According to r²SCAN, MgHfN2 in I41/amd has a density of 8.662 g/cm³, a mean distance to the nearest neighbour of 2.190 Å, a lattice constant a of 4.406 Å, a lattice constant c of 9.118 Å and a shortest distance from Mg to another atom of 2.205 Å. According to r2SCAN+U, NiScF6 in R-3 (at 600 K) has a frequency below which heat is carried (50%) of 77 cm-1 and a frequency below which heat is carried (90%) of 344 cm-1. According to r²SCAN, orthorhombic BaLaGe in Cmcm has an electrons per atom (filled shells, Ge 4s) of 1.5, a band centre from the Fermi level (filled shells, Ge 4s) of -7.44 eV, an electrons per atom (filled shells, Ge 4p) of 3.5 and a band centre from the Fermi level (filled shells, Ge 4p) of -1.25 eV. According to r²SCAN, rhombohedral Li<sub>8</sub>PtO<sub>6</sub> in R-3 has a mean Bader basin volume (Li) of 2.8 Å³, a mean Bader basin volume (Pt) of 12.8 Å³ and a mean Bader basin volume (O) of 15.0 Å³. According to r²SCAN, NaCaP in P-62m has a mean electron mass of 0.31 electron masses. At the HSE level, the (010) surface of CrCl2 in Pnnm (ending in Cl over Cr, from the bulk band edges) shows a surface ionization energy of 7.03 eV. At the r²SCAN level, tetragonal RaLaMgRuO<sub>6</sub> in I-4 shows a sizes of spin moments (with spin-orbit coupling, Ru) of 1.52 μB. According to r²SCAN, orthorhombic Pd<sub>3</sub>InO<sub>6</sub> in Cmmm has a plasma frequency of 2.01 eV, a rms Fermi velocity of 3.29 ×10⁵ m/s, a resistivity times mean free path of 42.1 ×10⁻¹⁶ Ω m², a lowest plasma frequency of 1.42 eV, a highest plasma frequency of 2.74 eV and a resistivity times mean free path along best axis of 22.4 ×10⁻¹⁶ Ω m². At the r²SCAN level, monoclinic Hf<sub>2</sub>TiPd<sub>4</sub>P<sub>4</sub> in Pm shows a bulk modulus of 155 GPa. At the r²SCAN level, hexagonal V<sub>2</sub>InC in P6<sub>3</sub>/mmc shows a quadrupole coupling size (In) of 370 MHz, a highest NQR line (In) of 61.6 MHz, a field gradient Vzz (C) of 0.13 ×10²¹ V/m² and a field gradient's asymmetry (C) of 0.00. At the vdW-DF3-opt2 level, tetragonal Ti<sub>4</sub>CuZn in P4/mmm shows a volume of 15.4 Å³ per atom. At the r²SCAN level, BiMo6Se8 in R-3 shows a quadrupole coupling size (Mo) of 1.49 MHz and a highest NQR line (Mo) of 0.404 MHz.